Computed values

We ran r²SCAN on MnAu8Zn2 (space group C2/m) and found that its bare plasma frequency ω_pl is 6.31 eV, its v_F,rms is 10.2 ×10⁵ m/s, its λ × ρ_0 is 13.3 ×10⁻¹⁶ Ω m², its minimum plasma energy ħω_p is 5.93 eV, its largest principal plasma frequency is 6.66 eV and its resistivity–mean free path product along the best axis is 12.2 ×10⁻¹⁶ Ω m².
When Zr2Mn3Ga (space group R-3m) is calculated with r²SCAN (remark: metallic, and in good metals electrons carry most of the heat), the bulk/shear modulus ratio is 1.21, the longitudinal wave velocity is 5.31 km s⁻¹, the transverse sound velocity is 3.33 km s⁻¹, the mean sound speed is 3.67 km s⁻¹, the characteristic Debye temperature Θ is 426 K and the glass limit of κ_lat is 1.0 W m⁻¹ K⁻¹.
When Ta2Ti2Pt3O12 (space group Pn-3, #201) is calculated with r²SCAN, the heat of formation is -2.2 eV/atom.
When NpOF3 (space group C2/m, #12) is calculated with r2SCAN+rVV10, the net spin moment is 0.4 Bohr magnetons per atom.